Mg2ZnAl2 [#15]; DFT-r2SCAN; hyperbolic bandwidth: 0.00 eV; average interband ε₂ between 800 and 2500 nm: 81
La4Pd2Sn5 [#12]; DFT-r2SCAN; atomic volume: 27.5 Å^3/atom
YInWO6 [#102]; DFT-r2SCAN; εs: 27.1
Ni8Si2Sb [#12]; DFT-r2SCAN; average QTAIM atomic volume of Ni: 11.2 Å³; average QTAIM atomic volume of Si: 10.6 Å³; average QTAIM atomic volume of Sb: 16.5 Å³